First-principles data

Compound, Space group, Functional, Result
ZrTiO4 (zirconium titanate), Pmn21, GGA-PBEsol, cell volume V 224.8 Å³; number of atoms in the cell 12
BaSrZrS4, I4mm, SevenNet-l3i5 (machine-learned potential), volume of the unit cell (Z = 2) 386.3 Å³
NbWRu6Si4, I4/mmm, optB86b-vdW, cell volume V 321.8 Å³; number of atoms in the cell 24; volume per atom 13.41 Å³
V6AsN2, P312, PW91, cell volume 112.6 Å³; number of atoms in the cell 9